At the r2SCAN+U level, the (001) surface of triclinic Nd2CoS2O14Te2 (P-1) (top layer half a plane of Co, then O, from the bulk band edges) (remark: 4f levels left out) shows a surface electron affinity (EA) of 2.44 eV. At the r²SCAN level, tetragonal MoSrF6 (I4/m) (-2% [110] uniaxial strain) shows a mean atomic volume of 20.2 Å³ per atom. According to r²SCAN, rhombohedral Co2Mn5 (R-3m) has a bulk modulus of 115 GPa. According to r²SCAN, cubic ordered Zr3In0.5Ga0.5 (Pm-3) has a gallium 4s occupation number per atom of 1.2, a barycentre of the filled part of the Ga 4s band referenced to the Fermi energy of -6.73 eV, a gallium 4p occupation number per atom of 2.5 and a barycentre of the filled part of the Ga 4p band referenced to the Fermi energy of -2.29 eV. According to r²SCAN, SrLaAl (P63/mmc) has a maximum ρλ over the transport axes of 129 ×10⁻¹⁶ Ω m². According to r²SCAN, Sc2Pd2Al (C2/c) has a plasma energy of 3.20 eV, a root mean square (RMS) electron velocity on the Fermi surface of 3.51 ×10⁵ m/s, a bulk resistivity × electron mean free path of 18.0 ×10⁻¹⁶ Ω m², a smallest principal plasma frequency of 2.38 eV, a maximum Drude plasma frequency of 3.89 eV and a ρλ product along the best axis of 12.5 ×10⁻¹⁶ Ω m². According to r2SCAN+SOC, monoclinic InPdPt (C2/m) has a calculated E_gap of 0.00 eV. According to r²SCAN, cubic Rh4YSr (F-43m) has a N(EF) of 0.69 per eV per atom. At the r2SCAN+rVV10 with HSE06 band edges level, substitutional Mn on the Ca site in rhombohedral Ca8SrAs6 (R-3) (18f site at (0.0, 0.34, 0.78), most favorable growth conditions for the defect) (remark: further charges may be stable) shows a formation energy (charge -1, Fermi level at VBM) of 2.46 eV. At the r²SCAN level, monoclinic Cu2Ni4La3 (C2/m) shows an unscreened free-carrier plasma energy ħω_p of 3.10 eV, a smallest principal Drude plasma energy ħω_p of 2.50 eV, an energy of the lowest plasmon mode of 10.89 eV, a percentage of solar radiation absorbed by an opaque slab of 40 %, a daylight transmittance of a 10 nm film of 23 % and a hyperbolic bandwidth of 0.00 eV. According to r²SCAN, orthorhombic Ga3Ni4Sc2 (Cmce) has an ε2^inter(0.5 eV) of 83, an ε2^inter(0.75 eV) of 57, an ε2^inter(1 eV) of 37, an ε2^inter(1.25 eV) of 28, an ε2^inter(1.5 eV) of 22 and an ε2^inter(2 eV) of 17. According to r²SCAN, cubic GaAuPdTi (F-43m) has an ε2^inter(0.5 eV) of 22, an ε2^inter(0.75 eV) of 35, an ε2^inter(1 eV) of 35, an ε2^inter(1.25 eV) of 20, an ε2^inter(1.5 eV) of 14 and an ε2^inter(2 eV) of 13. At the r²SCAN level, monoclinic Na2Cm(CO3)(PO4) (P21/m) shows a Cm-site μ_spin magnitude (incl. SO coupling) of 6.23 μ_B. According to r2SCAN with HSE06 band edges, F on Cl's site in Hg2P3Cl (C2/c) (in the growth that favours it most) has a defect formation energy at mid-gap of 0.69 eV. At the r2SCAN with HSE06 band edges level, PtBi2 on c-BN(001) (remark: this method failed its lab check) shows a barrier height ΦBn of 2.43 eV and a barrier height ΦBp of 3.35 eV. At the r2SCAN+DMFT at 600 K with a fixed double counting level, Ni7AlAs2 (I4/mmm) shows a magnetic-ion PDOS normalized to the total DOS at the poorer DMFT gap edge (0 when the gap is absent or determined by a wide band) of 0.00 %.